1. GaScTe3 (P3m1, trigonal): r2SCAN+D3(BJ) volume of the conventional unit cell 159.3 Å³, number of atoms in the cell 5
2. HgCd2S2Se (P3m1, trigonal): DFT (PBE) unit cell volume 165.7 Å³, number of atoms in the cell 6
3. SnCoRu2 (Fm-3m, cubic): DFT (PBE) unit cell volume (16 atoms) 237.7 Å³
4. BiAg2LiSe4 (I-4, tetragonal): SOGGA cell volume 419.9 Å³, number of atoms in the cell 16, volume per atom 26.24 Å³
5. In2Zn9Y (R-3m, rhombohedral): r2SCAN meta-GGA volume of the conventional unit cell (hexagonal axes) 614.2 Å³, number of atoms in the cell 36, volume per atom 17.06 Å³
6. half-Heusler PtHfGe (F-43m, cubic): DFT-LDA conventional cell volume (Z = 4) 223.2 Å³
7. HgZr3 (Pm-3m, cubic): r2SCAN meta-GGA unit cell volume 86.92 Å³, number of formula units Z 1, volume per atom 21.73 Å³
8. Mn2LiAgO4 (Pmm2, orthorhombic): DFT (PBEsol) cell volume 85.69 Å³, number of formula units Z 1, volume per atom 10.71 Å³
9. UBi3Rb3S8 (R-3m, rhombohedral): r2SCAN+rVV10 unit cell volume (hexagonal axes, Z = 3) 1350 Å³
10. WSn4O11 (P-1, triclinic): r2SCAN meta-GGA cell volume V 382.1 Å³, number of atoms in the cell 32, volume per atom 11.94 Å³
11. roterbärite (BiPdCuSe3): r2SCAN+D3(BJ)-ATM unit cell volume (Z = 4) 543.2 Å³
12. LuYN2 (P4/mmm, tetragonal): PET-OMat-S (machine-learned potential) cell volume V 56.38 Å³, number of atoms in the cell 4, volume per atom 14.10 Å³
13. RbCa2NpBr8 (P2/m): r2SCAN+rVV10 volume of the conventional unit cell 425.2 Å³, number of atoms in the cell 12
14. GeSbAsTe (Pm): vdW-DF3-opt2 unit cell volume (4 atoms) 109.2 Å³
15. FeGa3 (P42/mnm): DFT-LDA unit cell volume (16 atoms) 238.7 Å³, volume per atom 14.92 Å³
16. InCu4Zn (F-43m, cubic): r2SCAN meta-GGA unit-cell volume 329.2 Å³, number of atoms in the cell 24, volume per atom 13.72 Å³
17. Ta2GaC (R-3m): vdW-DF3-opt1 volume of the conventional unit cell (hexagonal axes, Z = 3) 170.7 Å³
18. Ru7Nb (Cmm2, orthorhombic): GFN1-xTB (tight binding) cell volume V 229.4 Å³, number of formula units Z 2
19. C10H8ClN3O2Zn (P-1): r2SCAN+rVV10 cell volume V 516.5 Å³, number of formula units Z 2
20. SnMgAgNaS4 (I-4, tetragonal): BLYP conventional cell volume 435.8 Å³, number of atoms in the cell 16
21. gamma′-GaSe (R-3m): r2SCAN+D4 unit cell volume (hexagonal axes) 296.6 Å³, number of formula units Z 6
22. AgPt8Pd2 (C2/m, monoclinic): PET-OMat-S (machine-learned potential) volume of the unit cell 344.4 Å³, number of formula units Z 2, volume per atom 15.65 Å³
23. GaAl3As4 (P-43m, cubic): MACE-MPA-0 (machine-learned potential) volume of the unit cell 187.9 Å³, number of formula units Z 1
24. antiperovskite ZnNi3C: r2SCAN meta-GGA unit cell volume 52.00 Å³, number of atoms in the cell 5